First-principles data

| Formula | Space group | Theory | Result |
|---|---|---|---|
| La4Sb2PN2 | C2/m | r2SCAN+rVV10 | cell volume (Z = 2) 527.8 Å³ |
| CsRh4GeSiAs | P4/mmm | DFT-r2SCAN | conventional cell volume 329.3 Å³; number of atoms in the cell 16 |
| titanium aluminum nitride (Ti2AlN) | P6_3/mmc | DFT-PBE | cell volume V 105.9 Å³; number of atoms in the cell 8 |
| intermetallic BaZn4Sn3 | P4/mmm | DFT-r2SCAN | volume of the conventional unit cell 192.6 Å³; number of atoms in the cell 8; volume per atom 24.08 Å³ |